Within r²SCAN, cubic magnesium nitride is found to have a volume of the unit cell (Z = 16) of 980.0 Å³ and a volume per atom of 12.25 Å³.
Within EAM (force field), NiAl2 [C2/m] is found to have a volume of the unit cell (12 atoms) of 160.1 Å³.
tetragonal Y$_{3}$Sc$_{2}$InN$_{6}$ [P4/mmm] was studied in HSE, where its volume of the unit cell (12 atoms) equals 158.5 Å³ and its volume per atom equals 13.21 Å³.
hexagonal BeLu$_{2}$P$_{2}$S [P-6m2] was studied in SevenNet-0 (machine-learned potential), where its volume of the unit cell equals 140.7 Å³ and its number of formula units Z equals 1.
orthorhombic La$_{2}$YSb$_{3}$ [Immm] was studied in r2SCAN+rVV10, where its volume of the unit cell equals 396.7 Å³ and its number of formula units Z equals 2.
Within r2SCAN+rVV10, tetragonal AgSnTe$_{2}$ [P4/mmm] is found to have a volume of the unit cell (4 atoms) of 110.2 Å³ and a volume per atom of 27.54 Å³.
monoclinic BST50 [Pm] was studied in PBEsol+U (remark: doubtful), where its volume of the unit cell (10 atoms) equals 124.0 Å³.
Within r²SCAN, rhombohedral K$_{2}$Zr(BO$_{3}$)$_{2}$ [R-3m] is found to have a volume of the unit cell (hexagonal axes, 33 atoms) of 424.1 Å³ and a volume per atom of 12.85 Å³.
Within PET-MAD-S 1.6 (machine-learned potential), trigonal Sn$_{2}$GeSeTe$_{2}$ [P-3m1] is found to have a volume of the unit cell (6 atoms) of 172.8 Å³ and a volume per atom of 28.80 Å³.
monoclinic Ba$_{2}$PbSbO$_{6}$ [C2/m] was studied in r²SCAN, where its volume of the unit cell (20 atoms) equals 310.0 Å³.
Within r2SCAN+rVV10, RbAg5S3 [P4/nbm] is found to have a volume of the unit cell of 369.5 Å³ and a number of atoms in the cell of 18.
CuPt-ordered Ga$_{2}$AsSb was studied in MACE-MPA-0 (machine-learned potential), where its volume of the unit cell (hexagonal axes, 12 atoms) equals 321.6 Å³ and its volume per atom equals 26.80 Å³.
Within PET-MAD-S 1.6 (machine-learned potential), orthorhombic indium dibromide [Pnna] is found to have a volume of the unit cell of 866.7 Å³ and a number of formula units Z of 8.
Within r2SCAN+rVV10, cubic CaGeF$_{6}$ [Fm-3m] is found to have a volume of the unit cell of 522.9 Å³ and a number of atoms in the cell of 32.
Within MS1, hexagonal TiCuAg [P6$_{3}$/mmc] is found to have a volume of the unit cell (6 atoms) of 88.58 Å³.
tetragonal KCd$_{4}$Sb$_{3}$ [P4/mmm] was studied in LDA, where its volume of the unit cell equals 226.1 Å³, its number of atoms in the cell equals 8 and its volume per atom equals 28.27 Å³.
ScNiPtGa [P-6m2] was studied in r²SCAN, where its volume of the unit cell (Z = 2) equals 125.9 Å³ and its volume per atom equals 15.74 Å³.
trigonal Ag$_{2}$Cu$_{4}$Au$_{3}$Sn$_{3}$ [P3m1] was studied in PET-OMat-S (machine-learned potential), where its volume of the unit cell equals 212.8 Å³ and its number of atoms in the cell equals 12.
W3ReC4 [P-6m2] was studied in r²SCAN, where its volume of the unit cell equals 82.24 Å³, its number of formula units Z equals 1 and its volume per atom equals 10.28 Å³.
tetragonal Pd$_{2}$Ag$_{3}$ [P4/mmm] was studied in LDA, where its volume of the unit cell (10 atoms) equals 153.3 Å³.
rhombohedral Ba$_{2}$CoSn [R3m] was studied in HSE, where its volume of the unit cell (hexagonal axes) equals 528.1 Å³ and its number of atoms in the cell equals 12.
rhombohedral InAlCTe [R3m] was studied in GGA-PBE, where its volume of the unit cell (hexagonal axes) equals 253.7 Å³, its number of atoms in the cell equals 12 and its volume per atom equals 21.14 Å³.
triclinic Sr$_{2}$Br$_{3}$F$_{13}$ [P-1] was studied in PBE0, where its volume of the unit cell (36 atoms) equals 712.1 Å³.
cubic barium ruthenate [Pn-3] was studied in r²SCAN, where its volume of the unit cell (60 atoms) equals 841.8 Å³ and its volume per atom equals 14.03 Å³.
Au4InSn2Sb [Pmm2] was studied in HSE, where its volume of the unit cell equals 175.2 Å³, its number of atoms in the cell equals 8 and its volume per atom equals 21.90 Å³.
Ni3PdSi4 [P21/m] was studied in r²SCAN, where its volume of the unit cell (16 atoms) equals 202.2 Å³.
hexagonal RbPdH$_{3}$ [P6$_{3}$/mmc] was studied in r²SCAN, where its volume of the unit cell equals 161.6 Å³ and its number of atoms in the cell equals 10.
Within rigid-ion Morse (force field), orthorhombic SnSi$_{2}$O$_{6}$ [C222] is found to have a volume of the unit cell (Z = 2) of 302.5 Å³.
NaLuHg2F6 [Cmcm] was studied in r²SCAN, where its volume of the unit cell (Z = 4) equals 627.2 Å³.
Within LDA, monoclinic InGaAlP$_{2}$As [Cm] is found to have a volume of the unit cell of 533.5 Å³ and a number of atoms in the cell of 24.
Within HSE06+D3, trigonal lutetium oxysulfide [P-3m1] is found to have a volume of the unit cell of 75.15 Å³, a number of atoms in the cell of 5 and a volume per atom of 15.03 Å³.
Within r2SCAN+rVV10, rhombohedral FrTbTe$_{2}$ [R-3m] is found to have a volume of the unit cell (hexagonal axes) of 478.0 Å³, a number of atoms in the cell of 12 and a volume per atom of 39.83 Å³.